compound & symmetry & system & theory & predicted Ce³⁺ 5d level position below the host CBM [eV] \\
\hline
Ca1 La5 N21 O1 Si12 & P1, #1 & - & r2SCAN+U, at the ground state's structure & 0.71 \\
Al1 Cd1 Gd3 S7 & P6$_{3}$, #173 & - & r2SCAN+U, at the ground state's structure & 0.10 \\
Al1 La1 O5 Sr2 & Ima2, #46 & site: Sr2 & r2SCAN+U, at the ground state's structure & 0.90 \\
Gd3O(CO3)3(OH) & C2 & - & PBEsol, at the ground state's structure & 0.83 \\